| Crystal | Space group | Functional | Unit cell volume [Å³] | Number of formula units Z |
|---|---|---|---|---|
| monoclinic HfZrS2Te2 | P2/m | r²SCAN+D3(BJ) | 161.4 | 1 |